{"compound": "AgPO3", "space_group": "P2_1/c", "method": "DFT (r2SCAN)", "volume of the unit cell [Å³]": 300.6, "number of atoms in the cell": 20, "volume per atom [Å³]": 15.03}